Calculated properties

compound; symmetry; theory; remark; result
Pd2SeCl2; Imm2; r2SCAN+rVV10; -; unit cell volume (Z = 2) 213.6 Å³
Th2N2Te; P-3m1; r2SCAN; -; cell volume V (Z = 1) 110.2 Å³
PaPuO4; R-3m; r2SCAN+U; -; "volume of the unit cell (hexagonal axes) 245.9 Å³; number of formula units Z 3"
Rb2SrCdI6; I4/m; r2SCAN+rVV10; -; "conventional cell volume 873.6 Å³; number of formula units Z 2"
Sr4Ag; Fdd2; PBEsol; -; "unit-cell volume (40 atoms) 1865 Å³; volume per atom 46.62 Å³"
SbPSe; P4/nmm; HSE06+D3(BJ); -; "volume of the unit cell 124.0 Å³; number of atoms in the cell 6; volume per atom 20.66 Å³"
Pb3Bi(PO4)3; Cc; vdW-DF2; -; "unit cell volume 1221 Å³; number of formula units Z 4"
CsAgBiF6; P1; r2SCAN; -; cell volume (Z = 1) 167.3 Å³
BaAuInO4; P2/c; r2SCAN; -; "unit cell volume 239.1 Å³; number of formula units Z 2"
NaAu2In; P6_3/mmc; r2SCAN; -; unit cell volume (8 atoms) 169.0 Å³
ZnGeO2; Cm; vdW-DF-cx; -; "volume of the unit cell 199.1 Å³; number of formula units Z 4"
Y2BiSbO7; Imma; SevenNet-l3i5+D3(BJ) (machine-learned potential); -; "cell volume 613.6 Å³; number of formula units Z 4"
Sr4Co9In13; P-6m2; PBE; -; unit cell volume (Z = 1) 554.3 Å³
Li2LuYFe2H12; F-43m; r2SCAN; -; "unit cell volume 2261 Å³; number of formula units Z 16"
Sn2Si7C; R3m; GFN1-xTB (tight binding); -; "unit cell volume (hexagonal axes, 30 atoms) 637.2 Å³; volume per atom 21.24 Å³"
VMo3Ge8; Immm; PBEsol; -; "unit cell volume (24 atoms) 353.2 Å³; volume per atom 14.72 Å³"
TiNb3C2N2; P4/mmm; r2SCAN+SOC; -; "conventional cell volume (Z = 1) 85.71 Å³; volume per atom 10.71 Å³"
Sr2CoPoO6; P2_1/c; r2SCAN+U; -; "unit cell volume (Z = 2) 268.0 Å³; volume per atom 13.40 Å³"
SrLa3Ga5Si; Amm2; r2SCAN; -; "unit cell volume 512.2 Å³; number of atoms in the cell 20"
Sr2ZnAl; Amm2; r2SCAN; -; "unit cell volume 259.4 Å³; number of atoms in the cell 8; volume per atom 32.42 Å³"
Na4NiO4; P4_2/nmc; r2SCAN; -; "volume of the conventional unit cell 275.6 Å³; number of atoms in the cell 18; volume per atom 15.31 Å³"
elemental sulfur (S); P3_121; PET-MAD-S 1.6 (machine-learned potential); doubtful: it relaxed to a cell whose proportions differ from the given one's by over 8%; "unit cell volume 82.89 Å³; number of atoms in the cell 3"
aluminium monotelluride (AlTe); R-3m; PET-OMat-S+D3(BJ) (machine-learned potential); -; "unit cell volume (hexagonal axes) 366.4 Å³; number of formula units Z 6"
Cs2Au2Bi; P-3m1; r2SCAN; -; "unit cell volume 404.3 Å³; number of atoms in the cell 10"
LaPdNiZn; R3m; HSE06; -; unit cell volume (hexagonal axes, Z = 3) 233.5 Å³
Ag2CrSi; P4/nmm; r2SCAN; -; unit cell volume (80 atoms) 1179 Å³
AuAsS4; C2/c; SevenNet-l3i5 (machine-learned potential); -; "volume of the conventional unit cell 619.2 Å³; number of atoms in the cell 24"
BaTl2Se4; Cccm; PET-OMat-S (machine-learned potential); -; "conventional cell volume 952.3 Å³; number of atoms in the cell 28"
FeRhAl2; P4/mmm; revTPSS; -; unit cell volume (Z = 1) 49.48 Å³
TaNb2N3; P-3m1; PBEsol; -; "cell volume 63.01 Å³; number of atoms in the cell 6"
In6Ga4As5P3Sb2; Cm; SevenNet-l3i5+D3(BJ) (machine-learned potential); -; "volume of the conventional unit cell (40 atoms) 1057 Å³; volume per atom 26.43 Å³"
Ga2PAs; R3m; PBEsol; -; "unit-cell volume (hexagonal axes) 512.4 Å³; number of atoms in the cell 24; volume per atom 21.35 Å³"